Computed values

Na2LaBiSe4 in No. 10 / r2SCAN / mean high-frequency relative permittivity: 6.887 / long-wavelength refractive index n∞ averaged over polarisation directions: 2.624